Simulation summary

r2SCAN gives LaGaTiO₅ (space group #15) a total (electronic + ionic) dielectric constant of 73.
r2SCAN predicts that InTiS2 (space group C2/m) has an average Bader volume per In atom of 26.6 Å3, an average Bader volume per Ti atom of 8.9 Å3 and an average Bader volume per S atom of 23.7 Å3.
r2SCAN gives Fe₂IrPd (space group #47) a Fe 3d projected DOS at the Fermi level (states/eV per Fe atom) of 0.63, an Ir 5d projected DOS at the Fermi level (states/eV per Ir atom) of 0.37 and a Pd 4d projected DOS at the Fermi level (states/eV per Pd atom) of 0.23.
r2SCAN predicts that the strontium/InGaAs₂(001) interface has an interfacial energy per unit area (γ_int) of -3.13 J/m^2.
r2SCAN predicts that the CrFe₆Ge (101) surface (space group #123) (a half-occupied layer of CrGe termination above 2 Fe) has a sphere-integrated magnetic moment of the topmost chromium atoms of 3.64 μ_B and a sphere-integrated magnetic moment of the topmost iron atoms of 3.02 μ_B.
r2SCAN predicts that a neutral V vacancy (site 1 of 2) in HfV6Ga6 (space group Immm) (26-atom cell, from the pure elements) has an E_form of 2.3 eV.
LDA gives PtNi (space group #166) (ISPIN = 1) a theoretical Eg of 0.0 eV. Experiment gives Pt0.5Ni0.5 (alloy, disordered fcc, Fm-3m) a band gap of 0 eV (a metal, no gap).
HSE06+BSE gives RbLaF₄ (space group #123) (remark: doubtful) an Eb (lowest direct exciton) of 2.247 eV, a lowest dipole-allowed exciton energy of 6.648 eV and a refractive index at λ = 589 nm from the Bethe–Salpeter equation of 1.589.
r2SCAN gives Al4SnSiTe2 (space group I-4) (remark: doubtful) a direction-averaged optical dielectric constant of 10.54 and a long-wavelength refractive index n∞ averaged over polarisation directions of 3.247.
r2SCAN predicts that TlBi2F7 (space group P21/c) has a bulk elastic modulus of 26 GPa.
PBEsol, at the ground state's structure gives KGd(CO₃)₂ (space group #26) an estimated energy separation from the Ce³⁺ 5d state to the conduction band minimum of 0.50 eV.
r2SCAN predicts that TaFeNiIr (space group #47) has an EFG Vzz (Ta) of 5.55 ×10²¹ V/m², a magnitude of the Ta quadrupole coupling constant of 426 MHz and an EFG asymmetry parameter η at the Fe site of 0.97.
r2SCAN predicts that LiAlSi (space group #216) (calculated at 600 K) has a frequency ω at which the normalized cumulative κL reaches 50% of 135 1/cm and a frequency ω at which the normalized cumulative κL reaches 90% of 245 1/cm.
SCAN+rVV10 predicts that Sb3AsS3 (space group R-3m) (remark: doubtful: it includes the strain energy of another functional's geometry) has a ΔEf of -0.2 eV/atom.
PET-OMAD-S (machine-learned potential) predicts that Sc₅Sb₄Se (space group #87) has a V/N of 23 Å³/atom.
r2SCAN gives Sr₃ScSn₁₂ (space group #123) a V/N of 27 Å³/atom.
r2SCAN predicts that BaPd₄BiAs₂ (space group #123) has a bismuth 6p occupation number per atom of 3.1, a barycentre of the filled part of the Bi 6p band referenced to the Fermi energy of -3.79 eV, an arsenic 4s occupation number per atom of 1.7, a barycentre of the filled part of the As 4s band referenced to the Fermi energy of -11.32 eV, an arsenic 4p occupation number per atom of 3.9 and a barycentre of the filled part of the As 4p band referenced to the Fermi energy of -3.35 eV.
r2SCAN+U+rVV10 gives RbYNiCl6 (space group P312) a VB effective density of states at 300 K of 5e+20 cm⁻³, a ΔE to next VB (same spin) of 0.00 eV and an absolute VBM↑–VBM↓ separation of 0.26 eV.
r2SCAN gives ordered Mg₀.₅Hg₀.₅SiAs₂ (space group #82) (calculated at 300 K) a 3rd-order/2nd-order force ratio in percent for thermal displacements with classical statistics of 18, a % of heat-carrying phonon scattering from 4ph processes of 23 and a wave-like tunneling share of κL in percent of 3.
r2SCAN gives the HfTaN (110) surface (space group #129) a γ_surf of 2.0 J/m^2.
r2SCAN with HSE06 band edges gives interstitial Mg in columbite-type MgV2O6 (space group Pbcn) (remark: further charges may be stable) a (2+/+) defect level above the top of the valence band of 2.45 eV and a (2+/+) defect level below the bottom of the conduction band of 1.11 eV.
PBEsol gives Ga₄NP₂As (space group #121) (sheared by +3.6% between the [110] and [001] axes) a lowest Γ-point phonon frequency excluding acoustic modes (imaginary reported as negative) of 97.73 1/cm.
PBEsol+DMFT gives MnIr₃ (space group #123) (biaxially strained by +0.75% in the (110) plane) (remark: not the ground state) a long-time d-shell moment in the paramagnet (maximum over sites) of 1.750 μ_B, a max. d-shell μ_inst of 2.618 μ_B and an effective mass enhancement of 2.461.
r2SCAN+rVV10 predicts that CsHo3Te5 (space group Pnma) (remark: 4f levels left out) has a theoretical lowest direct bandgap of 1.06 eV, a theoretical band gap including spin-orbit coupling of 0.79 eV and a theoretical min. direct gap (incl. SOC) of 0.79 eV.
r2SCAN predicts that the BaMg₁₁Au (110) surface (space group #12) has a γ_surf of 0.7 J/m^2.
r2SCAN predicts that P_Ge-As_Ge in diamond-cubic Ge (space group #227) has a binding energy Eb (energy released on pairing) for (As_Ge–P_Ge)[2+] formed from As_Ge[+] + P_Ge[+] of -0.58 eV.
r2SCAN+rVV10 predicts that C6H8CdN10O4 (space group C2/c) has an energy above the convex hull of 219 meV/atom, an E_coh of 4.62 eV/atom and a mass density of 2.23 g cm⁻³.
r2SCAN gives AgZn2GaSe4 (space group I-42m) (at 300 K) a 3rd-order/2nd-order force ratio in percent for thermal displacements with classical statistics of 22, a % of heat-carrying phonon scattering from 4ph processes of 20 and a wave-like tunneling share of κL in percent of 4.
r2SCAN predicts that In₃AsS₃ (space group #8) has a strong optical absorption onset E_onset at 10 μm⁻¹ of 2.575 eV, a 589 nm reflectivity of 23.69 %, a refractive index at 589 nm of 2.869, an optical extinction coefficient at a wavelength of 589 nm of 0.261, a refractive index at 193 nm of 1.827 and an optical extinction coefficient at a wavelength of 193 nm of 1.965.
r2SCAN predicts that Sc₂HfRh₉ (space group #123) has a reflectance trough wavelength of 470 nm and a reflectance R(λ_dip) of 46 %.
r2SCAN gives BaPd₅Bi₂ (space group #71) a magnitude of the Bi quadrupole coupling constant of 445 MHz and a highest pure quadrupole resonance frequency of bismuth of 70.6 MHz.
r2SCAN gives sulvanite Cu₃VS₄ an energy above the convex hull of 0.0 meV/atom, an E_coh of 4.24 eV/atom and a mass density of 3.95 g cm⁻³. When it is measured, the density is 4 g/cm³ (sulvanite, specific gravity).